First-principles data

With SCAN, we obtain for cubic cesium tribromogermanate (space group #221) a calculated minimum direct energy gap of 0.628 eV.